r²SCAN+rVV10 gives B3 BeSe a cell volume V (8 atoms) of 137.0 Å³ and a volume per atom of 17.13 Å³. DFT (r2SCAN) predicts that Al$_{2}$MgO$_{4}$ in R-3m has a unit cell volume (hexagonal axes, Z = 3) of 216.9 Å³ and a volume per atom of 10.33 Å³. DFT (PBEsol) gives Sr$_{4}$Ba in R-3m a volume of the unit cell (hexagonal axes) of 787.7 Å³ and a number of atoms in the cell of 15. DFT (PBEsol) gives HgCd$_{4}$Te$_{5}$ in Imm2 a cell volume of 688.8 Å³ and a number of atoms in the cell of 20.